First-principles data

GFN1-xTB (tight binding) gives ordered MoS1.5Se0.5 in P-3m1 (remark: doubtful: it relaxed to a cell whose proportions differ from the given one's by over 8%) a cell volume V of 222.2 Å³ and a number of atoms in the cell of 12. r²SCAN predicts that TlInF6 in Pmn21 has a cell volume V (16 atoms) of 191.5 Å³. r²SCAN+rVV10 predicts that H4Si6CO12 in R-3m has a cell volume V (hexagonal axes) of 2369 Å³ and a number of formula units Z of 6. GGA-PBEsol gives TeO2 (tellurium dioxide) in P42/mnm a cell volume V of 86.32 Å³ and a number of atoms in the cell of 6. r²SCAN+D4 gives Ga(BH4)Cl2 in P21/m a cell volume V of 263.4 Å³, a number of formula units Z of 2 and a volume per atom of 16.46 Å³. PBE+D4 predicts that paraguanajuatite (bismuth selenide) has a cell volume V (hexagonal axes, Z = 3) of 421.6 Å³. r²SCAN+rVV10 gives ZnGa2Cl4 in P21/c a cell volume V (Z = 4) of 752.1 Å³. r²SCAN+rVV10 gives Y5Ge2Sb2 in Cmce a cell volume V of 945.0 Å³ and a number of formula units Z of 4.